DFT-PBEsol predicts that Pb₃SO₄I₂ (Amm2, orthorhombic) has a formation energy from the elements of -0.95 eV per atom.